{"formula": "ordered Hg0.5Zn0.5S", "sg": "P-4m2, tetragonal", "case": "missing S atom (VS)", "xc": "r2SCAN with HSE06 band edges", "remark": "further charges may be stable", "(2+/0) thermodynamic transition level above the valence band edge [eV]": 0.67, "(2+/0) thermodynamic transition level below the conduction band edge [eV]": 0.86}
{"formula": "zinc(II) oxide (ZnO)", "sg": "F-43m, cubic", "case": "Li atom occupying a Zn lattice site (LiZn)", "xc": "r2SCAN with HSE06 band edges", "remark": "further charges may be stable", "(0/−) thermodynamic transition level above the valence band edge [eV]": 0.13, "(0/−) thermodynamic transition level below the conduction band edge [eV]": 2.28, "expt.": "ZnO (P63mc): defect level above the valence band = 300 meV (for Li, acceptor, Zn site), defect level above the valence band = 0.86 eV (for Li, acceptor, substitutional on Zn site, from modelling bulk hole conduction above 400 K, temperature-dependent resistivity)"}
{"formula": "rock-salt MgS", "sg": "Fm-3m", "case": "interstitial S", "xc": "r2SCAN with HSE06 band edges", "(2+/+) thermodynamic transition level above the valence band edge [eV]": 0.26, "(2+/+) thermodynamic transition level below the conduction band edge [eV]": 3.55, "(+/0) thermodynamic transition level above the valence band edge [eV]": 0.95, "(+/0) thermodynamic transition level below the conduction band edge [eV]": 2.86}
{"formula": "zinc-blende GaP", "sg": "F-43m", "case": "O on P's site next to Si on Ga's site", "xc": "DFT-HSE06", "(2+/0) thermodynamic transition level above the valence band edge [eV]": 0.91, "(2+/0) thermodynamic transition level below the conduction band edge [eV]": 1.32}
{"formula": "Mg6O8Zr", "sg": "Fm-3m, cubic", "case": "F atom occupying an O lattice site (FO), on the 24e position, fractional coordinates 0.24, 0, 0", "xc": "r2SCAN with HSE06 band edges", "remark": "further charges may be stable; The perfect crystal gains by a distortion that a defect or a carrier set off in another calculation, so it is probably unstable at 0 K, and these numbers are for the undistorted form", "(+/0) thermodynamic transition level above the valence band edge [eV]": 4.79, "(+/0) thermodynamic transition level below the conduction band edge [eV]": 1.42}
{"formula": "C13H20N2O", "sg": "P-1", "case": "O vacancy", "xc": "DFT-HSE06", "(+/0) thermodynamic transition level above the valence band edge [eV]": 0.63, "(+/0) thermodynamic transition level below the conduction band edge [eV]": 4.66, "(0/−) thermodynamic transition level above the valence band edge [eV]": 3.30, "(0/−) thermodynamic transition level below the conduction band edge [eV]": 1.99}
{"formula": "MgCdZn2Se4", "sg": "I-42m", "case": "Cd vacancy", "xc": "DFT-HSE06", "remark": "further charges may be stable", "(2+/0) thermodynamic transition level above the valence band edge [eV]": 0.52, "(2+/0) thermodynamic transition level below the conduction band edge [eV]": 1.91, "(0/2−) thermodynamic transition level above the valence band edge [eV]": 0.99, "(0/2−) thermodynamic transition level below the conduction band edge [eV]": 1.44}
{"formula": "Ag2S2SeSn", "sg": "Cmc21, orthorhombic", "case": "F atom occupying a Se lattice site (FSe)", "xc": "DFT-HSE06", "(+/0) thermodynamic transition level above the valence band edge [eV]": 0.66, "(+/0) thermodynamic transition level below the conduction band edge [eV]": 0.39, "(0/−) thermodynamic transition level above the valence band edge [eV]": 0.70, "(0/−) thermodynamic transition level below the conduction band edge [eV]": 0.34}